{"formula": "SrCa3Rh", "sg": "Pm-3m", "xc": "r2SCAN meta-GGA", "magnetic moment [μB/atom]": 0.2}
{"formula": "AlRhSe3", "sg": "#160", "xc": "r2SCAN+rVV10", "magnetic moment [μB/atom]": 0.0}
{"formula": "Co3Ir", "sg": "Pmm2", "xc": "r2SCAN meta-GGA", "magnetic moment [μB/atom]": 1.5}
{"formula": "MnNi2Al5", "sg": "I4/mmm", "xc": "SCAN", "magnetic moment [μB/atom]": 0.3}
{"formula": "CuInTiTe3", "sg": "#11", "xc": "r2SCAN meta-GGA", "magnetic moment [μB/atom]": 0.0}
{"formula": "Ti2Co2Ir2GaAl", "sg": "P-4m2", "xc": "r2SCAN meta-GGA", "magnetic moment [μB/atom]": 0.0}
{"formula": "bismuth monobromide (BiBr)", "sg": "#164", "xc": "optB86b-vdW", "magnetic moment [μB/atom]": 0.0}
{"formula": "LaMnAl11O19", "sg": "#186", "xc": "r2SCAN+U", "magnetic moment [μB/atom]": 0.0}
{"formula": "YCrPoO6", "sg": "#163", "xc": "r2SCAN meta-GGA", "magnetic moment [μB/atom]": 0.0}
{"formula": "Fr2RhF5", "sg": "#123", "case": "-3% biaxial strain in the (001) plane", "xc": "r2SCAN meta-GGA", "magnetic moment [μB/atom]": 0.0}
{"formula": "CeIrAl4Sn2", "sg": "P4/mmm", "xc": "PBEsol+SOC", "magnetic moment [μB/atom]": 0.1}
{"formula": "Ba2OsC2", "sg": "Immm", "xc": "r2SCAN meta-GGA", "magnetic moment [μB/atom]": 0.0}
{"formula": "Gd8Sn3O8", "sg": "#12", "xc": "r2SCAN meta-GGA", "magnetic moment [μB/atom]": 0.0}
{"formula": "TlSr2Nb3O10", "sg": "#123", "xc": "r2SCANh", "magnetic moment [μB/atom]": 0.0}
{"formula": "GdIn12Al3F24", "sg": "#69", "xc": "HSEsol", "remark": "the magnetic order is undecided", "magnetic moment [μB/atom]": 0.2}
{"formula": "Co3Te4", "sg": "#12", "xc": "r2SCAN meta-GGA", "magnetic moment [μB/atom]": 0.0}
{"formula": "La12Co5Ir", "sg": "C2/m", "xc": "r2SCAN+rVV10", "magnetic moment [μB/atom]": 0.0}
{"formula": "wurtsalt ZnZrN2", "xc": "r2SCAN+rVV10", "magnetic moment [μB/atom]": 0.0}
{"formula": "Pb2FeBiO6", "sg": "Fm-3m", "xc": "DFT (PBEsol)", "magnetic moment [μB/atom]": 0.3}
{"formula": "Ti3CrC", "sg": "P21/m", "xc": "r2SCAN meta-GGA", "magnetic moment [μB/atom]": 0.0}
{"formula": "MgCrF6", "sg": "#148", "xc": "r2SCAN meta-GGA", "magnetic moment [μB/atom]": 0.2}
{"formula": "TiVMn3Fe4Si3", "sg": "#156", "xc": "r2SCAN meta-GGA", "magnetic moment [μB/atom]": 0.2}
{"formula": "Ti4GeN2", "sg": "#63", "xc": "r2SCAN meta-GGA", "magnetic moment [μB/atom]": 0.0}
{"formula": "Sr6IrBi2", "sg": "#189", "xc": "r2SCAN+rVV10", "magnetic moment [μB/atom]": 0.0}
{"formula": "Pb2Fe2OS2F2", "sg": "I4/mmm", "case": "-3% biaxial strain in the (001) plane", "xc": "HISS", "magnetic moment [μB/atom]": 0.9}
{"formula": "HfTiZnN", "sg": "#63", "xc": "r2SCAN meta-GGA", "magnetic moment [μB/atom]": 0.0}
{"formula": "HgTe3", "sg": "#5", "xc": "r2SCAN meta-GGA", "magnetic moment [μB/atom]": 0.0}
{"formula": "TlInSiF6", "sg": "#156", "xc": "r2SCAN+rVV10", "magnetic moment [μB/atom]": 0.0}
{"formula": "Fe(SO4)2", "sg": "#1", "xc": "r2SCAN+U", "magnetic moment [μB/atom]": 0.1}
{"formula": "ScGeH3CO3", "sg": "#148", "xc": "r2SCAN+D4", "magnetic moment [μB/atom]": 0.0}
{"formula": "CrSi2-type tantalum digermanide", "xc": "r2SCAN meta-GGA", "magnetic moment [μB/atom]": 0.0}
{"formula": "BaPd3Si5", "sg": "#38", "xc": "r2SCAN meta-GGA", "magnetic moment [μB/atom]": 0.0}